When Co2PGe in P-6m2 is calculated with PET-OMat-S (machine-learned potential), the unit cell volume is 51.31 Å³ and the number of atoms in the cell is 4. We ran r²SCAN on Cd2Ge2Sb3P in C2 and found that its unit cell volume is 464.3 Å³ and its number of atoms in the cell is 16. We ran HSE on Zn$_{2}$SiO$_{4}$ phase III and found that its unit cell volume is 352.5 Å³, its number of atoms in the cell is 28 and its volume per atom is 12.59 Å³. When FeO in I4$_{1}$/a, no. 88 is calculated with r2SCAN+U, the unit cell volume is 329.3 Å³ and the number of atoms in the cell is 32. We ran GGA-PBEsol on α-quartz BeF$_{2}$ (remark: doubtful) and found that its unit cell volume (9 atoms) is 103.4 Å³. When AlB2-type HfB2 in P6/mmm is calculated with r2SCAN, at 300 K with vibrations, the unit cell volume (3 atoms) is 29.94 Å³ and the volume per atom is 9.980 Å³. When Ag$_{3}$AsS$_{4}$ in I-42m, no. 121 is calculated with r2SCAN+rVV10, the unit cell volume is 357.3 Å³, the number of formula units Z is 2 and the volume per atom is 22.33 Å³. We ran HSE on ordered BaSb$_{0.5}$As$_{1.5}$P in P1, no. 1 and found that its unit cell volume is 225.7 Å³ and its number of atoms in the cell is 8. We ran r²SCAN on BaLa$_{3}$ in P4/mmm, no. 123 and found that its unit cell volume (4 atoms) is 167.1 Å³. When Cu$_{2}$PbNP in P4/mmm, no. 123 is calculated with GGA-PBE, the unit cell volume is 81.94 Å³ and the number of atoms in the cell is 5. We ran r²SCAN on Zr6AlGe in Cm and found that its unit cell volume is 3376 Å³ and its number of formula units Z is 20. When Mn$_{2}$PtAl in Cmcm, no. 63 is calculated with r²SCAN, the unit cell volume (32 atoms) is 459.2 Å³. We ran HSE on dhcp Pd in P6$_{3}$/mmc, no. 194 and found that its unit cell volume is 59.86 Å³ and its number of atoms in the cell is 4. When Y$_{3}$PS$_{2}$ in C2/m, no. 12 is calculated with GGA-PBEsol, the unit cell volume (24 atoms) is 502.7 Å³. When ordered HfSn$_{0.5}$Si$_{0.5}$O$_{4}$ in Cmm2, no. 35 is calculated with MACE-MPA-0 (machine-learned potential), the unit cell volume (24 atoms) is 272.9 Å³. When WCoFe6 in Fmmm is calculated with GGA-PBEsol (remark: doubtful), the unit cell volume (Z = 4) is 344.3 Å³ and the volume per atom is 10.76 Å³. We ran MACE-MPA-0 (machine-learned potential) on CoNi$_{2}$Si$_{6}$ in Immm, no. 71 and found that its unit cell volume is 238.1 Å³ and its number of formula units Z is 2. We ran MACE-MPA-0 (machine-learned potential) on Co$_{5}$Cu in P-3m1, no. 164 and found that its unit cell volume (Z = 1) is 66.41 Å³ and its volume per atom is 11.07 Å³. When InGa$_{2}$As$_{2}$Sb in Cm, no. 8 is calculated with LDA, the unit cell volume (24 atoms) is 622.4 Å³ and the volume per atom is 25.93 Å³. When Y3NiTe in P21/m is calculated with GGA-PBEsol, the unit cell volume is 249.6 Å³ and the number of atoms in the cell is 10. When wurtzite CdTe in P63mc is calculated with MACE-MPA-0 (machine-learned potential), the unit cell volume (4 atoms) is 147.4 Å³ and the volume per atom is 36.85 Å³. We ran r2SCAN+rVV10 on ordered K$_{0.5}$Na$_{0.5}$CuO$_{2}$ in Pmmn, no. 59 and found that its unit cell volume is 230.7 Å³ and its number of atoms in the cell is 16. We ran r²SCAN on FrLaF$_{4}$ in Pnma, no. 62 and found that its unit cell volume (24 atoms) is 449.8 Å³ and its volume per atom is 18.74 Å³. When B2 ScCu is calculated with LDA, the unit cell volume (Z = 1) is 31.62 Å³.